Calculated properties

Calculations on P-3m1 La2O2Se(01-11) grown on P21/c Ba3P14(10-1) with r²SCAN+rVV10 with HSE06 band edges yield a valence offset (film less substrate) of -0.25 eV and a conduction offset (film less substrate) of 0.58 eV.